DFT results

1. Co4NbZrSi4 (C2/m): DFT (PBEsol) cell volume 256.1 Å³, number of atoms in the cell 20
2. cubic Co$_{3}$Pt (Pm$\bar{3}$m): SevenNet-l3i5 (machine-learned potential) cell volume 48.75 Å³, number of atoms in the cell 4
3. galena (lead sulphide) (Fm$\bar{3}$m): MACE-MPA-0 (machine-learned potential) cell volume 218.1 Å³, number of atoms in the cell 8, volume per atom 27.26 Å³
4. tetragonal Sr$_{2}$MgCu$_{4}$Sn$_{3}$ (P$\bar{4}$m2): DFT (r2SCAN) cell volume (Z = 1) 218.3 Å³
5. monoclinic La$_{4}$RhAsTe$_{2}$ (P2/m): r2SCAN+rVV10 cell volume 248.8 Å³, number of formula units Z 1
6. monoclinic Co$_{10}$SiGe (C2/m): DFT (PBEsol) (remark: doubtful: it relaxed to a cell whose proportions differ from the given one's by over 8%) cell volume 252.4 Å³, number of formula units Z 2
7. monoclinic K$_{6}$Ag$_{2}$IBr$_{3}$ (C2): r2SCAN+D4 cell volume 929.0 Å³, number of formula units Z 2
8. monoclinic Ba$_{6}$IrAg$_{2}$Au (P2$_{1}$/c): DFT (r2SCAN) cell volume 825.2 Å³, number of formula units Z 2, volume per atom 41.26 Å³
9. orthorhombic Pd$_{3}$Au$_{2}$Bi (Cmmm): DFT (r2SCAN) cell volume 210.0 Å³, number of formula units Z 2
10. AuBr3Cs (I4/mcm): r2SCAN+rVV10 cell volume 658.8 Å³, number of atoms in the cell 20
11. monoclinic RbCaZnBr$_{5}$ (C2/c): r2SCAN+rVV10 cell volume 1084 Å³, number of atoms in the cell 32, volume per atom 33.86 Å³
12. tetragonal Mn$_{2}$Fe$_{8}$Hg$_{3}$ (P$\bar{4}$m2): DFT (r2SCAN) cell volume 193.3 Å³, number of formula units Z 1
13. cubic ScTiIr$_{4}$ (F$\bar{4}$3m): PET-MAD-S 1.6 (machine-learned potential) cell volume 388.9 Å³, number of formula units Z 4
14. orthorhombic AgNiCu$_{2}$ (Pmm2): DFT (r2SCAN) cell volume 50.54 Å³, number of formula units Z 1, volume per atom 12.64 Å³
15. half-Heusler TaIrGe: DFT (PBEsol) cell volume 211.6 Å³, number of atoms in the cell 12
16. monoclinic AlCu$_{11}$ (C2/m): r2SCAN+rVV10 cell volume 276.4 Å³, number of atoms in the cell 24
17. tetragonal TaWGeSi$_{3}$ (P4mm): DFT (PBEsol) cell volume (6 atoms) 85.42 Å³
18. tetragonal NaMn$_{2}$Ge$_{2}$ (I4/mmm): DFT (r2SCAN) cell volume (Z = 2) 188.4 Å³
19. W3Hf4MoSi8 (Pm): DFT (LDA) cell volume 240.3 Å³, number of formula units Z 1
20. rhombohedral LaAu$_{2}$InO$_{4}$ (R3): DFT (r2SCAN) cell volume (hexagonal axes) 1178 Å³, number of atoms in the cell 72, volume per atom 16.36 Å³
21. cubic elemental mercury (Pm$\bar{3}$m): DFT (r2SCAN) cell volume (1 atom) 27.19 Å³
22. tetragonal Pb$_{3}$ZrTi$_{2}$O$_{9}$ (P4/mmm): rSCAN cell volume (15 atoms) 192.8 Å³
23. SrAg2SiSe4 (I-42m): hybrid DFT (HSE06) cell volume (16 atoms) 405.3 Å³
24. FrCsH2O2 (Cm): DFT (r2SCAN) cell volume 231.3 Å³, number of atoms in the cell 12
25. triclinic CdAl$_{3}$Sb$_{5}$ (P1): r2SCAN+rVV10 cell volume 242.6 Å³, number of formula units Z 1, volume per atom 26.96 Å³
26. metacinnabar (mercuric sulfide): DFT (PBEsol) cell volume (8 atoms) 203.7 Å³, volume per atom 25.46 Å³
27. YbHfTa2Ge2 (P4mm): DFT (r2SCAN) cell volume 117.1 Å³, number of atoms in the cell 6, volume per atom 19.51 Å³
28. triclinic iron(II) pyroborate (P$\bar{1}$): vdW-DF2 cell volume (Z = 2) 195.5 Å³
29. monoclinic FeMoCo$_{16}$ (C2/m): EAM (force field) cell volume 411.8 Å³, number of atoms in the cell 36
30. orthorhombic germanium(IV) selenide (C222): PBEsol+D3(BJ) cell volume 142.1 Å³, number of formula units Z 2, volume per atom 23.68 Å³
31. half-Heusler ZrRhBi: r2SCAN+D4 cell volume (12 atoms) 260.9 Å³
32. tetragonal Cr$_{4}$CN (I$\bar{4}$m2): DFT (PBEsol) cell volume (12 atoms) 113.4 Å³, volume per atom 9.450 Å³